Simulation summary

Calculations on Zn$_6$NiMn in P4/mmm with r2SCAN yield a bulk modulus of 113 GPa.

Calculations on Ta$_2$CuO$_6$ in P2$_1$/c with r2SCAN yield a bulk modulus of 193 GPa.